DFT results

| Compound | Space group | System | Theory | Result |
|---|---|---|---|---|
| NpSc3Te8Tl4 | R-3m | - | r²SCAN+rVV10 | 6s orbital population per Tl atom (occupied states) 1.9; Tl 6s-band center vs. VBM (occupied states) -5.59 eV; 6p orbital population per Tl atom (occupied states) 1.1; 3d orbital population per Sc atom (occupied states) 1.7; Sc 3d-band center vs. VBM (occupied states) -2.73 eV; 6d orbital population per Np atom (occupied states) 2.1 |
| C2Zr3 | C2/m | at the lattice parameters of Ti3C2 | optB86b-vdW | DOS near EF (about ±0.2 eV) 0.460 states/eV per atom |
| BaErMn2O5 | P4/nmm | - | r²SCAN+U | avg. Bader charge (Ba) 1.55 e; avg. Bader charge (Er) 2.21 e; avg. Bader charge (Mn) 1.59 e; avg. Bader charge (O) -1.39 e |
| CaCoGe2Pt | I-4m2 | - | r2SCAN meta-GGA | germanium electric field gradient (Vzz) 5.81 ×10²¹ V/m²; magnitude of e²qQ/h at the Ge site 27.6 MHz; highest nuclear quadrupole resonance frequency of germanium 4.59 MHz |
| defect chalcopyrite ZnGa2Te4 | I-4 | holes | HSE06 with spin–orbit coupling | (PF/τ)_max (300 K) 6.0 ×10¹⁰ W/(m K² s); (PF/τ)_max (600 K) 18 ×10¹⁰ W/(m K² s); (PF/τ)_max (900 K) 34 ×10¹⁰ W/(m K² s) |
| Pu2AsON | P3m1 | - | r2SCAN meta-GGA | computed bandgap 0.0 eV |
| Zr4GeAs | P4/mcc | - | r2SCAN meta-GGA | real dielectric function ε1(633 nm) 1.8; ε2 at 633 nm 21 |
| CsMg2P2Rb | P4mm | - | r²SCAN+D4+SOC | cell volume per atom 28 Å³ per atom |
| Ba4FeIr2O10 | Cmc21 | - | r²SCAN+U | closest Fe–O contact distance 1.84 angstrom; closest Ir–O contact distance 1.94 angstrom; closest Ba–O contact distance 2.56 angstrom |
| CuLa2Pt3Sb4 | P-4m2 | - | r2SCAN meta-GGA | abs. cross section per particle volume (small sphere in water, 400–700 nm) 16 μm²/μm³; abs. cross section per particle volume (small sphere in water, 700–1350 nm) 7.1 μm²/μm³ |
| Li3PaPu3S8 | R-3m | - | r2SCAN meta-GGA | absolute local spin moment on Pa including SOC 0.63 Bohr magnetons; absolute local spin moment on Pu including SOC 4.61 Bohr magnetons; total spin magnetization with SOC 15.50 μB per formula unit |
| SbO2F | Pnna | - | r²SCAN shifted to the HSE06 gap | refractive index along the a axis at 589 nm 1.88; nb(589 nm) 1.77; real part of the refractive index for E ∥ c at 589 nm 1.75 |